Simulation summary

crystal, space group, functional, result
Zr3RuIr2, No. 65, r2SCAN, mean Bader charge on zirconium atoms 1.65 e; mean Bader charge on ruthenium atoms -1.31 e; mean Bader charge on iridium atoms -1.82 e
YbRh, No. 221, r2SCAN, mean Bader charge on ytterbium atoms 1.36 e; mean Bader charge on rhodium atoms -1.36 e
Na4CuTeO6, No. 15, r²SCAN+U, mean Bader charge on sodium atoms 0.87 e; mean Bader charge on copper atoms 1.12 e; mean Bader charge on tellurium atoms 3.32 e; mean Bader charge on oxygen atoms -1.32 e
Cu3Ag, No. 194, r2SCAN, mean Bader charge on copper atoms 0.06 e; mean Bader charge on silver atoms -0.18 e